DFT results

(P$_3$N$_5$H$_5$Cl$_4$)(P$_2$O$_2$NCl$_4$) [P$\bar{1}$, no. 2] by r2SCAN + spin-orbit coupling -> spin-orbit-induced spin splitting in the valence band 0.00 meV, valence-band spin-splitting coefficient α 0.00 eV Å, conduction-band spin splitting 0.00 meV, conduction-band spin-splitting coefficient α 0.00 eV Å
Ca3In2P4 [C2/c] by r2SCAN + spin-orbit coupling -> spin-orbit-induced spin splitting in the valence band 0.00 meV, valence-band spin-splitting coefficient α 0.00 eV Å, conduction-band spin splitting 0.00 meV, conduction-band spin-splitting coefficient α 0.00 eV Å
Ca$_2$AgBiS$_4$ [Fmm2, no. 42] by r2SCAN + spin-orbit coupling -> spin-orbit-induced spin splitting in the valence band 24 meV, valence-band spin-splitting coefficient α 0.55 eV Å, conduction-band spin splitting 310 meV, conduction-band spin-splitting coefficient α 3.2 eV Å
KOH·H2O [P21/c] by r2SCAN + spin-orbit coupling -> spin-orbit-induced spin splitting in the valence band 0.00 meV, valence-band spin-splitting coefficient α 0.00 eV Å, conduction-band spin splitting 0.00 meV, conduction-band spin-splitting coefficient α 0.00 eV Å
C$_8$H$_{15}$B$_9$O$_2$Ru [P2$_1$, no. 4] by r2SCAN + spin-orbit coupling -> spin-orbit-induced spin splitting in the valence band 29 meV, valence-band spin-splitting coefficient α 0.19 eV Å, conduction-band spin splitting 0.00 meV
Cs$_4$AgI$_2$Cl [P2/m, no. 10] by r2SCAN + spin-orbit coupling -> spin-orbit-induced spin splitting in the valence band 0.00 meV, valence-band spin-splitting coefficient α 0.00 eV Å, conduction-band spin splitting 0.00 meV, conduction-band spin-splitting coefficient α 0.00 eV Å
PbBiO$_2$(NO$_3$) [Cm, no. 8] by r2SCAN + spin-orbit coupling -> spin-orbit-induced spin splitting in the valence band 0.00 meV, conduction-band spin splitting 15 meV, conduction-band spin-splitting coefficient α 0.13 eV Å
AuInGeSe$_3$ [Cmcm, no. 63] by r2SCAN + spin-orbit coupling -> spin-orbit-induced spin splitting in the valence band 0.00 meV, valence-band spin-splitting coefficient α 0.00 eV Å, conduction-band spin splitting 0.00 meV, conduction-band spin-splitting coefficient α 0.00 eV Å
CsLiP$_2$O$_6$ [Fdd2, no. 43] by r2SCAN + spin-orbit coupling -> spin-orbit-induced spin splitting in the valence band 1 meV, conduction-band spin splitting 0.00 meV
Rb$_2$CdHf$_3$O$_8$ [R3m, no. 160] by r2SCAN + spin-orbit coupling -> spin-orbit-induced spin splitting in the valence band 0.00 meV, conduction-band spin splitting 0.00 meV
C$_{17}$H$_{14}$N$_2$O [P$\bar{1}$, no. 2] by r2SCAN + spin-orbit coupling -> spin-orbit-induced spin splitting in the valence band 0.00 meV, valence-band spin-splitting coefficient α 0.00 eV Å, conduction-band spin splitting 0.00 meV, conduction-band spin-splitting coefficient α 0.00 eV Å
La$_3$NbO$_7$ [Pnma, no. 62] by r2SCAN + spin-orbit coupling -> spin-orbit-induced spin splitting in the valence band 0.00 meV, valence-band spin-splitting coefficient α 0.00 eV Å, conduction-band spin splitting 0.00 meV, conduction-band spin-splitting coefficient α 0.00 eV Å
cadmium arsenate (Cd$_3$(AsO$_4$)$_2$) [P$\bar{1}$, no. 2] by r2SCAN + spin-orbit coupling -> spin-orbit-induced spin splitting in the valence band 0.00 meV, valence-band spin-splitting coefficient α 0.00 eV Å, conduction-band spin splitting 0.00 meV, conduction-band spin-splitting coefficient α 0.00 eV Å
IrSbSe$_4$ [C2/m, no. 12] by r2SCAN + spin-orbit coupling -> spin-orbit-induced spin splitting in the valence band 0.00 meV, valence-band spin-splitting coefficient α 0.00 eV Å, conduction-band spin splitting 0.00 meV, conduction-band spin-splitting coefficient α 0.00 eV Å
H2Te2S4 [P1] by r2SCAN + spin-orbit coupling -> spin-orbit-induced spin splitting in the valence band 66 meV, conduction-band spin splitting 97 meV, conduction-band spin-splitting coefficient α 0.51 eV Å
Sr$_4$BiSbO [I4mm, no. 107] by r2SCAN + spin-orbit coupling -> spin-orbit-induced spin splitting in the valence band 0.00 meV, conduction-band spin splitting 0.00 meV